- Sr2CuZnO2Se2 in P3m1, No. 156, (10-11) surface plane, a half-occupied layer of O termination above Zn: r2SCAN work function φ 5.29 eV
- V4C3 in R-3m, (10-11) surface, 5.0 Å film: PBEsol work function φ 4.77 eV
- Ce-Co-Al compound CeCoAl4 in Pmma, No. 51, (012) surface plane: r2SCAN work function φ 4.03 eV
- Ca-Mg-Y compound CaMgY2 in P4/mmm, No. 123, (110) surface plane, 7.9 Å slab: r2SCAN work function φ 3.07 eV
- kappa-Hf9Mo4Si, (0001) surface plane, Mo termination above 3 Hf: r2SCAN work function φ 3.46 eV
- uranium nickel arsenide UNiAs2 in P4/nmm, No. 129, (101) surface plane: r2SCAN work function φ 4.48 eV
- tantalum beryllium silicide TaBeSi in P6_3/mmc, No. 194, (10-12) surface plane: r2SCAN work function φ 4.66 eV
- ScPo in P6_3/mmc, No. 194, (20-21) surface plane: r2SCAN work function φ 3.24 eV
- Pt-Zn-Al compound Pt2ZnAl in P4/mmm, No. 123, (111) surface plane: r2SCAN+rVV10 work function φ 4.99 eV
- Y-Pt-Cu compound YPt2Cu2 in I4/mmm, No. 139, (100) surface plane, 5.6 Å slab: PBEsol work function φ 3.94 eV
- Au3Sb2 in P-3m1, (0001) surface, 8.2 Å film: PBEsol (remark: doubtful) work function φ 4.57 eV
- Nb-Co-Cu compound NbCo2Cu in Fm-3m, No. 225, (110) surface plane, 10.2 Å slab: r2SCAN-L work function φ 4.57 eV
- Y-Zn-Al compound Y5Zn4Al in P4/mmm, No. 123, (001) surface plane, Zn termination above Y and Al: r2SCAN work function φ 4.23 eV
- niobium phosphide Nb3P in I-4, No. 82, (110) surface plane, Nb termination above Nb, Nb and P: r2SCAN work function φ 3.51 eV
- NbRu2NiAl2 in Amm2, (010) surface, 4.2 Å film: vdW-DF3-opt1 work function φ 4.78 eV
- lanthanum rhodium germanide LaRhGe2 in Cmcm, No. 63, (001) surface plane, 6.5 Å slab: HSE06 work function φ 3.96 eV